Simulation summary

compound, symmetry, theory, result
Fe2Co, Cmmm, r2SCAN, imaginary dielectric function ε2 (interband only) at 3 eV 18; imaginary dielectric function ε2 (interband only) at 5 eV 5.4
CaY2Ni4Ga2, "C2/m, No. 12", r2SCAN, imaginary dielectric function ε2 (interband only) at 3 eV 10; imaginary dielectric function ε2 (interband only) at 5 eV 6.0
La3Au4Zn7, "C2/m, No. 12", r2SCAN, imaginary dielectric function ε2 (interband only) at 3 eV 9.0; imaginary dielectric function ε2 (interband only) at 5 eV 7.6
C15 NpRu2, -, r2SCAN, imaginary dielectric function ε2 (interband only) at 3 eV 22; imaginary dielectric function ε2 (interband only) at 5 eV 11
BaSrRhP, "Amm2, No. 38", r2SCAN+rVV10, imaginary dielectric function ε2 (interband only) at 0.5 eV 8.2; imaginary dielectric function ε2 (interband only) at 0.75 eV 8.8; imaginary dielectric function ε2 (interband only) at 1 eV 4.9; imaginary dielectric function ε2 (interband only) at 1.25 eV 3.9; imaginary dielectric function ε2 (interband only) at 1.5 eV 11; imaginary dielectric function ε2 (interband only) at 2 eV 22
Pd3AuSb, "C2/c, No. 15", r2SCAN, imaginary dielectric function ε2 (interband only) at 0.5 eV 67; imaginary dielectric function ε2 (interband only) at 0.75 eV 46; imaginary dielectric function ε2 (interband only) at 1 eV 32; imaginary dielectric function ε2 (interband only) at 1.25 eV 23; imaginary dielectric function ε2 (interband only) at 1.5 eV 19; imaginary dielectric function ε2 (interband only) at 2 eV 16
V4AuC3, P63/mmc, r2SCAN, imaginary dielectric function ε2 (interband only) at 3 eV 14; imaginary dielectric function ε2 (interband only) at 5 eV 10
Pd5AuP2, "Immm, No. 71", r2SCAN, imaginary dielectric function ε2 (interband only) at 0.5 eV 82; imaginary dielectric function ε2 (interband only) at 0.75 eV 50; imaginary dielectric function ε2 (interband only) at 1 eV 37; imaginary dielectric function ε2 (interband only) at 1.25 eV 32; imaginary dielectric function ε2 (interband only) at 1.5 eV 25; imaginary dielectric function ε2 (interband only) at 2 eV 13
Au3Zn2Al, Cmmm, r2SCAN, imaginary dielectric function ε2 (interband only) at 3 eV 9.0; imaginary dielectric function ε2 (interband only) at 5 eV 3.0
MgPt2Zn6, "C2/m, No. 12", r2SCAN, imaginary dielectric function ε2 (interband only) at 0.5 eV 48; imaginary dielectric function ε2 (interband only) at 0.75 eV 50; imaginary dielectric function ε2 (interband only) at 1 eV 41; imaginary dielectric function ε2 (interband only) at 1.25 eV 27; imaginary dielectric function ε2 (interband only) at 1.5 eV 20; imaginary dielectric function ε2 (interband only) at 2 eV 19
Cu2Ga3, "C2/c, No. 15", r2SCAN, imaginary dielectric function ε2 (interband only) at 0.5 eV 116; imaginary dielectric function ε2 (interband only) at 0.75 eV 67; imaginary dielectric function ε2 (interband only) at 1 eV 53; imaginary dielectric function ε2 (interband only) at 1.25 eV 50; imaginary dielectric function ε2 (interband only) at 1.5 eV 39; imaginary dielectric function ε2 (interband only) at 2 eV 26
La2Mg2In3, "Cmcm, No. 63", r2SCAN, imaginary dielectric function ε2 (interband only) at 0.5 eV 30; imaginary dielectric function ε2 (interband only) at 0.75 eV 25; imaginary dielectric function ε2 (interband only) at 1 eV 28; imaginary dielectric function ε2 (interband only) at 1.25 eV 29; imaginary dielectric function ε2 (interband only) at 1.5 eV 26; imaginary dielectric function ε2 (interband only) at 2 eV 26
ErPdTl, "P-62m, No. 189", r2SCAN, imaginary dielectric function ε2 (interband only) at 3 eV 17; imaginary dielectric function ε2 (interband only) at 5 eV 6.5
YZr3Rh4, "R-3m, No. 166", r2SCAN, imaginary dielectric function ε2 (interband only) at 0.5 eV 80; imaginary dielectric function ε2 (interband only) at 0.75 eV 60; imaginary dielectric function ε2 (interband only) at 1 eV 39; imaginary dielectric function ε2 (interband only) at 1.25 eV 29; imaginary dielectric function ε2 (interband only) at 1.5 eV 26; imaginary dielectric function ε2 (interband only) at 2 eV 19
LaPt2GaSi, P4/nmm, r2SCAN, imaginary dielectric function ε2 (interband only) at 3 eV 8.9; imaginary dielectric function ε2 (interband only) at 5 eV 8.5
ZrNi2Pt, P4/mmm, r2SCAN, imaginary dielectric function ε2 (interband only) at 0.5 eV 4.6; imaginary dielectric function ε2 (interband only) at 0.75 eV 8.5; imaginary dielectric function ε2 (interband only) at 1 eV 17; imaginary dielectric function ε2 (interband only) at 1.25 eV 28; imaginary dielectric function ε2 (interband only) at 1.5 eV 44; imaginary dielectric function ε2 (interband only) at 2 eV 45